Computed values

1. ZrTa2Au (Ama2): PET-MAD-S 1.6 (machine-learned potential) unit cell volume (16 atoms) 298.6 Å³